Compound & Symmetry & Case & measured & Functional & Remark & Debye characteristic temperature from elastic data [K] \\
\hline
Ca2CuGe2 & C2/m & - & - & PBEsol & - & 370.9 \\
Y2SiS & R-3m & - & - & r2SCAN & - & 382.5 \\
MgBeZn$_{2}$Te$_{4}$ & #160 & - & - & PBEsol & - & 224.4 \\
ScInW$_{2}$N$_{6}$ & #6 & - & - & PET-OMAD-S (machine-learned potential) & - & 350.1 \\
InPd$_{2}$SbBi & #12 & - & - & r2SCAN & - & 197.4 \\
AgAlGeSe$_{4}$ & #82 & - & - & PBEsol & - & 223.2 \\
TaNb$_{2}$Ge$_{6}$ & #21 & - & - & r2SCAN & - & 465.1 \\
Ti2Pt2GeSn & R3m & - & - & LDA & - & 315.6 \\
RhPtAg & #13 & superlattice period 2 + 2 & - & PBEsol & - & 308.3 \\
K$_{2}$CdThTe$_{3}$S & #6 & - & - & PET-MAD-S 1.6+D3(BJ) (machine-learned potential) & - & 172.0 \\
MgZnSe$_{2}$ & #156 & - & - & PBEsol+D3 & - & 217.2 \\
Ca$_{2}$Bi$_{2}$O$_{7}$ & #2 & - & - & PBEsol & - & 236.6 \\
LaRh$_{2}$ZnIn$_{2}$ & #66 & - & - & PBEsol & - & 241.8 \\
Cd2PbHgSTe3 & Pm & - & - & PBEsol & - & 97.26 \\
LaTaNbRu$_{3}$ & #139 & - & - & PET-OMat-S (machine-learned potential) & - & 283.6 \\
MgZnSi & #131 & superlattice period 1 + 1 & - & PBEsol & - & 391.6 \\
KLiSe & P-6m2 & - & - & PBEsol & - & 272.2 \\
MnRu$_{2}$Li & #225 & - & - & PBEsol & not the ground state & 406.5 \\
Ga$_{4}$P$_{2}$AsSb & #82 & - & - & SevenNet-0 (machine-learned potential) & - & 271.6 \\
ZrInSeS & #160 & - & - & PBEsol & - & 236.2 \\
delafossite PdCoO$_{2}$ & #166 & - & Debye temperature 340 K (in the basal plane, from in-plane resistivity) & PBEsol & - & 513.0 \\
Ta$_{2}$NbCN$_{2}$ & #44 & - & - & PBEsol & - & 556.8 \\
RhNiMg$_{2}$ & #123 & - & - & HSE06 & - & 437.2 \\
Ba2YZrO6 & C2/m & - & - & PBEsol & - & 398.9 \\
Ca$_{4}$Zn$_{3}$Cu$_{3}$Al$_{2}$ & #6 & - & - & r2SCAN & - & 351.2 \\
CdSb2PbO6 & R3 & - & - & PBEsol & - & 188.7 \\
Pt$_{2}$Pd$_{2}$Mg & #71 & - & - & PBEsol & - & 305.1 \\
SnHfO$_{3}$ & #160 & - & - & SevenNet-0 (machine-learned potential) & - & 320.0 \\
Ba2CaAl & P4/mmm & - & - & PBEsol & - & 170.6 \\
V2Nb2MoWP6 & No. 146 & - & - & MACE-MPA-0 (machine-learned potential) & - & 588.9 \\
Ga2SSe2 & Imm2 & - & - & PBEsol & - & 245.9 \\
Cu$_{2}$Ga$_{2}$S$_{3}$Te & #5 & - & - & r2SCAN & - & 324.5 \\